r²SCAN run on Ba2NiSi3 (P-62m) finished: superconducting energy gap = 0.022 meV, London penetration length = 85 nm, coherence length ξ = 2800 nm, electronic heat capacity coefficient renormalised by electron-phonon coupling = 8.4 mJ/(K² mol of formula units), spin-summed density of states at the Fermi energy = 0.43 per eV per atom, plasma energy ħω_p = 2.7 eV
PBEsol with spin–orbit coupling run on HfTiN2 (I41/amd) finished: superconducting energy gap = 1.9 meV, superconducting gap spread = 38 %, London penetration length = 36 nm, coherence length ξ = 46 nm, electronic heat capacity coefficient renormalised by electron-phonon coupling = 6.6 mJ/(K² mol of formula units), spin-summed density of states at the Fermi energy = 0.38 per eV per atom
r²SCAN run on PtAuAl4 (P4/mmm, #123) finished: superconducting energy gap = 0.036 meV, London penetration length = 30 nm, coherence length ξ = 4500 nm, electronic heat capacity coefficient renormalised by electron-phonon coupling = 6.7 mJ/(K² mol of formula units), spin-summed density of states at the Fermi energy = 0.34 per eV per atom, plasma energy ħω_p = 7.7 eV
r²SCAN run on BaAuZn2Ge (I4mm, #107) finished: superconducting energy gap = 0.073 meV, London penetration length = 49 nm, coherence length ξ = 1500 nm, electronic heat capacity coefficient renormalised by electron-phonon coupling = 5.7 mJ/(K² mol of formula units), spin-summed density of states at the Fermi energy = 0.33 per eV per atom, plasma energy ħω_p = 4.9 eV
r²SCAN run on Hf2NbTe2 (I4/mmm, #139) finished: superconducting energy gap = 0.024 meV, London penetration length = 66 nm, coherence length ξ = 3300 nm, electronic heat capacity coefficient renormalised by electron-phonon coupling = 7.2 mJ/(K² mol of formula units), spin-summed density of states at the Fermi energy = 0.45 per eV per atom, plasma energy ħω_p = 3.5 eV
r²SCAN run on ZrTi2Ga4 (I4/mmm, #139) finished: superconducting energy gap = 0.087 meV, London penetration length = 60 nm, coherence length ξ = 680 nm, electronic heat capacity coefficient renormalised by electron-phonon coupling = 14 mJ/(K² mol of formula units), spin-summed density of states at the Fermi energy = 0.60 per eV per atom, plasma energy ħω_p = 3.9 eV
r²SCAN run on Ir5Sn7 (I4mm, #107) finished: superconducting energy gap = 0.026 meV, London penetration length = 86 nm, coherence length ξ = 2300 nm, electronic heat capacity coefficient renormalised by electron-phonon coupling = 14 mJ/(K² mol of formula units), spin-summed density of states at the Fermi energy = 0.35 per eV per atom, plasma energy ħω_p = 2.7 eV
r²SCAN run on Zr2IrSi2 (P4/mbm) finished: superconducting energy gap = 0.018 meV, London penetration length = 100 nm, coherence length ξ = 2300 nm, electronic heat capacity coefficient renormalised by electron-phonon coupling = 7.4 mJ/(K² mol of formula units), spin-summed density of states at the Fermi energy = 0.46 per eV per atom, plasma energy ħω_p = 2.3 eV